{"compound": "LaZr2Zn9", "space_group": "R-3m, rhombohedral", "method": "r2SCAN", "size of the Zr NMR quadrupolar coupling C_Q [MHz]": 9.04, "Zr NQR frequency ν_NQR (highest line) [MHz]": 2.71}
{"compound": "TiVW4", "space_group": "C2/m, monoclinic", "method": "r2SCAN", "size of the V NMR quadrupolar coupling C_Q [MHz]": 1.90, "V NQR frequency ν_NQR (highest line) [MHz]": 0.406}
{"compound": "BaMgCdBr6", "space_group": "P-31c, trigonal", "method": "r²SCAN+rVV10", "size of the Br NMR quadrupolar coupling C_Q [MHz]": 106, "Br NQR frequency ν_NQR (highest line) [MHz]": 54.0}
{"compound": "Ba3In2MoO9", "space_group": "P-3m1", "method": "r2SCAN", "size of the Mo NMR quadrupolar coupling C_Q [MHz]": 1.10, "Mo NQR frequency ν_NQR (highest line) [MHz]": 0.329}
{"compound": "C14H14Mn2N2O16P2", "space_group": "P-1, triclinic", "method": "r²SCAN+rVV10", "size of the Mn NMR quadrupolar coupling C_Q [MHz]": 19.1, "Mn NQR frequency ν_NQR (highest line) [MHz]": 5.38, "principal component of the electric field gradient at the phosphorus site [×10²¹ V/m²]": -2.54, "EFG asymmetry parameter η at the P site": 0.39}
{"compound": "LaAg2SbSe4", "space_group": "Imma, orthorhombic", "method": "r²SCAN+rVV10", "size of the Sb NMR quadrupolar coupling C_Q [MHz]": 22.4, "Sb NQR frequency ν_NQR (highest line) [MHz]": 6.69}
{"compound": "Rb2KTaSe4", "space_group": "I-42m", "method": "r²SCAN+rVV10", "size of the K NMR quadrupolar coupling C_Q [MHz]": 4.32, "K NQR frequency ν_NQR (highest line) [MHz]": 2.16, "principal component of the electric field gradient at the tantalum site [×10²¹ V/m²]": -1.09, "EFG asymmetry parameter η at the Ta site": 0.00, "size of the Ta NMR quadrupolar coupling C_Q [MHz]": 83.4, "Ta NQR frequency ν_NQR (highest line) [MHz]": 17.9}
{"compound": "CaNiRhGe2", "space_group": "I-4m2, tetragonal", "method": "r2SCAN", "size of the Ni NMR quadrupolar coupling C_Q [MHz]": 4.30, "Ni NQR frequency ν_NQR (highest line) [MHz]": 2.15, "principal component of the electric field gradient at the rhodium site [×10²¹ V/m²]": -3.33, "EFG asymmetry parameter η at the Rh site": 0.00, "principal component of the electric field gradient at the germanium site [×10²¹ V/m²]": 5.11, "EFG asymmetry parameter η at the Ge site": 0.78}
{"compound": "BaCuMgF7", "space_group": "P2_1/c, monoclinic", "method": "r2SCAN", "size of the Cu NMR quadrupolar coupling C_Q [MHz]": 10.9, "Cu NQR frequency ν_NQR (highest line) [MHz]": 5.46, "principal component of the electric field gradient at the magnesium site [×10²¹ V/m²]": -1.35, "EFG asymmetry parameter η at the Mg site": 0.09, "size of the Mg NMR quadrupolar coupling C_Q [MHz]": 6.48, "Mg NQR frequency ν_NQR (highest line) [MHz]": 1.94}
{"compound": "SrAg2GeSe2S2", "space_group": "C2, monoclinic", "method": "r2SCAN", "size of the Ge NMR quadrupolar coupling C_Q [MHz]": 9.20, "Ge NQR frequency ν_NQR (highest line) [MHz]": 1.53, "principal component of the electric field gradient at the selenium site [×10²¹ V/m²]": 28.4, "EFG asymmetry parameter η at the Se site": 0.57, "principal component of the electric field gradient at the sulfur site [×10²¹ V/m²]": 12.7, "EFG asymmetry parameter η at the S site": 0.55}
{"compound": "MgZn2O3", "space_group": "Immm", "method": "r2SCAN", "size of the Zn NMR quadrupolar coupling C_Q [MHz]": 0.614, "Zn NQR frequency ν_NQR (highest line) [MHz]": 0.170}
{"compound": "SrFeOS", "space_group": "P2_1/m, monoclinic", "method": "r2SCAN", "size of the S NMR quadrupolar coupling C_Q [MHz]": 7.36, "S NQR frequency ν_NQR (highest line) [MHz]": 3.75}
{"compound": "LaAsP4", "space_group": "P21/m", "method": "r2SCAN", "size of the As NMR quadrupolar coupling C_Q [MHz]": 221, "As NQR frequency ν_NQR (highest line) [MHz]": 113}
{"compound": "Rb2KSbCl6", "space_group": "P2_1/c, monoclinic", "method": "r²SCAN+rVV10", "size of the K NMR quadrupolar coupling C_Q [MHz]": 0.827, "K NQR frequency ν_NQR (highest line) [MHz]": 0.422, "principal component of the electric field gradient at the antimony site [×10²¹ V/m²]": 1.02, "EFG asymmetry parameter η at the Sb site": 0.71, "size of the Sb NMR quadrupolar coupling C_Q [MHz]": 13.3, "Sb NQR frequency ν_NQR (highest line) [MHz]": 3.70}
{"compound": "TiTaSe4", "space_group": "C2/m, monoclinic", "method": "r²SCAN+rVV10", "size of the Ta NMR quadrupolar coupling C_Q [MHz]": 1178, "Ta NQR frequency ν_NQR (highest line) [MHz]": 251}
{"compound": "InSbO3", "space_group": "R-3, rhombohedral", "method": "r²SCAN+rVV10", "size of the Sb NMR quadrupolar coupling C_Q [MHz]": 421, "Sb NQR frequency ν_NQR (highest line) [MHz]": 126, "principal component of the electric field gradient at the oxygen site [×10²¹ V/m²]": 8.69, "EFG asymmetry parameter η at the O site": 0.92, "size of the O NMR quadrupolar coupling C_Q [MHz]": 5.38, "O NQR frequency ν_NQR (highest line) [MHz]": 1.44}
{"compound": "EuAl2Se2S2", "space_group": "Cccm, orthorhombic", "method": "r²SCAN+rVV10", "size of the Al NMR quadrupolar coupling C_Q [MHz]": 4.18, "Al NQR frequency ν_NQR (highest line) [MHz]": 1.24, "principal component of the electric field gradient at the selenium site [×10²¹ V/m²]": -11.5, "EFG asymmetry parameter η at the Se site": 0.65, "principal component of the electric field gradient at the sulfur site [×10²¹ V/m²]": -4.64, "EFG asymmetry parameter η at the S site": 0.73}
{"compound": "SrScHfPt2", "space_group": "I-4m2, tetragonal", "method": "r2SCAN", "size of the Sc NMR quadrupolar coupling C_Q [MHz]": 20.5, "Sc NQR frequency ν_NQR (highest line) [MHz]": 4.40, "EFG asymmetry parameter η at the Hf site": 0.00}
{"compound": "BiScTeO6", "space_group": "P-31c, trigonal", "method": "r2SCAN", "size of the Sc NMR quadrupolar coupling C_Q [MHz]": 16.8, "Sc NQR frequency ν_NQR (highest line) [MHz]": 3.60, "principal component of the electric field gradient at the tellurium site [×10²¹ V/m²]": 2.20, "EFG asymmetry parameter η at the Te site": 0.00, "principal component of the electric field gradient at the oxygen site [×10²¹ V/m²]": 10.8, "EFG asymmetry parameter η at the O site": 0.44}
{"compound": "Pb2YSbO6", "space_group": "C2/m, monoclinic", "method": "r2SCAN", "size of the Sb NMR quadrupolar coupling C_Q [MHz]": 62.1, "Sb NQR frequency ν_NQR (highest line) [MHz]": 18.5}
{"compound": "La5MgAl3", "space_group": "P6_3/mcm, hexagonal", "method": "r2SCAN", "size of the Al NMR quadrupolar coupling C_Q [MHz]": 3.38, "Al NQR frequency ν_NQR (highest line) [MHz]": 0.995}
{"compound": "K2NaTlAs2", "space_group": "Ibam, orthorhombic", "method": "r²SCAN+rVV10", "size of the Na NMR quadrupolar coupling C_Q [MHz]": 1.32, "Na NQR frequency ν_NQR (highest line) [MHz]": 0.688, "principal component of the electric field gradient at the thallium site [×10²¹ V/m²]": 5.02, "EFG asymmetry parameter η at the Tl site": 0.06, "principal component of the electric field gradient at the arsenic site [×10²¹ V/m²]": -19.9, "EFG asymmetry parameter η at the As site": 0.05}
{"compound": "VCr5Ga2", "space_group": "P-4m2", "method": "r2SCAN", "size of the Ga NMR quadrupolar coupling C_Q [MHz]": 1.34, "Ga NQR frequency ν_NQR (highest line) [MHz]": 0.745}
{"compound": "Mn2Ni9Zn", "space_group": "P4/mmm, tetragonal", "method": "r2SCAN", "size of the Zn NMR quadrupolar coupling C_Q [MHz]": 0.728, "Zn NQR frequency ν_NQR (highest line) [MHz]": 0.219}
{"compound": "ScZrRu", "space_group": "Cmcm, orthorhombic", "method": "r2SCAN", "size of the Zr NMR quadrupolar coupling C_Q [MHz]": 31.5, "Zr NQR frequency ν_NQR (highest line) [MHz]": 9.44, "principal component of the electric field gradient at the ruthenium site [×10²¹ V/m²]": -8.19, "EFG asymmetry parameter η at the Ru site": 0.83, "size of the Ru NMR quadrupolar coupling C_Q [MHz]": 91.0, "Ru NQR frequency ν_NQR (highest line) [MHz]": 24.7}
{"compound": "Ce2N2H", "space_group": "P-3m1, trigonal", "method": "r2SCAN", "size of the H NMR quadrupolar coupling C_Q [MHz]": 0.0032, "H NQR frequency ν_NQR (highest line) [MHz]": 0.0024}
{"compound": "CaCr(CO3)2", "space_group": "P-1", "method": "r²SCAN+U", "size of the Cr NMR quadrupolar coupling C_Q [MHz]": 15.4, "Cr NQR frequency ν_NQR (highest line) [MHz]": 7.73, "principal component of the electric field gradient at the carbon site [×10²¹ V/m²]": 2.90, "EFG asymmetry parameter η at the C site": 0.24}
{"compound": "SrThP2S8", "space_group": "P42/mbc", "method": "r²SCAN+rVV10", "size of the Th NMR quadrupolar coupling C_Q [MHz]": 778, "Th NQR frequency ν_NQR (highest line) [MHz]": 233, "principal component of the electric field gradient at the phosphorus site [×10²¹ V/m²]": -1.83, "EFG asymmetry parameter η at the P site": 0.39}
{"compound": "ScHf2Zn3", "space_group": "P4/mmm, tetragonal", "method": "r2SCAN", "size of the Hf NMR quadrupolar coupling C_Q [MHz]": 249, "Hf NQR frequency ν_NQR (highest line) [MHz]": 53.4}
{"compound": "Cs2GeTe2S", "space_group": "C2/m", "method": "r²SCAN+rVV10", "size of the S NMR quadrupolar coupling C_Q [MHz]": 25.6, "S NQR frequency ν_NQR (highest line) [MHz]": 13.3}
{"compound": "TiTaMo", "space_group": "C2/m", "method": "r2SCAN", "size of the Ta NMR quadrupolar coupling C_Q [MHz]": 119, "Ta NQR frequency ν_NQR (highest line) [MHz]": 25.1, "principal component of the electric field gradient at the molybdenum site [×10²¹ V/m²]": -1.18, "EFG asymmetry parameter η at the Mo site": 0.43, "size of the Mo NMR quadrupolar coupling C_Q [MHz]": 0.629, "Mo NQR frequency ν_NQR (highest line) [MHz]": 0.183}
{"compound": "K2Co2PdO6", "space_group": "C2/m, monoclinic", "method": "r²SCAN+U", "size of the Co NMR quadrupolar coupling C_Q [MHz]": 8.70, "Co NQR frequency ν_NQR (highest line) [MHz]": 1.86}